Calculated properties

r2SCAN+rVV10 run on InGeF₅ (space group C2/m) finished: m_e* = 0.79 mₑ
r2SCAN+rVV10 run on Na₂Cd₂Se₂S (space group C2/m) finished: m_e* = 0.21 mₑ
r2SCAN+U+rVV10 run on KMnBrCl₂ (space group P4/mmm) finished: m_e* = 0.73 mₑ
PBEsol run on ZnSn₂O₅ (space group C2/c), at the lattice parameters of ZnGe₂O₅ finished: m_e* = 0.29 mₑ
SCAN run on chalcopyrite AgGaS₂ (space group I4̄2d), (100) in-plane biaxial strain of +3.6% finished: m_e* = 0.16 mₑ
r2SCAN run on CrSi2 (space group Fddd) finished: m_e* = 0.55 mₑ [observed: CrSi2 (C40, P6222): electron mass 20.2 m_e (density-of-states)]
r2SCAN run on fingerite (Cu₁₁V₆O₂₆) finished: m_e* = 33.00 mₑ
r2SCAN run on TaAsO₅ (space group P4/nmm) finished: m_e* = 0.89 mₑ